Calculated properties

We ran r²SCAN with HSE06 band edges on the point defect Zr_{Dy} in monoclinic Dy2O3 (4i Wyckoff site with reduced coordinates (0.47, 0, 0.19)) (remark: further charges may be stable) and found that its number of unpaired non-4f electrons (q = +1) is 0.00 and its number of unpaired non-4f electrons (q = 0) is 1.